{"compound": "cubic MgTiCoRh", "space_group": "No. 216", "method": "r²SCAN", "states at the Fermi level [per eV per atom]": 0.35}
{"compound": "CsCuF6", "space_group": "R-3m", "method": "r²SCAN", "mean Bader basin volume (Cs) [Å³]": 34.0, "mean Bader basin volume (Cu) [Å³]": 5.8, "mean Bader basin volume (F) [Å³]": 15.9}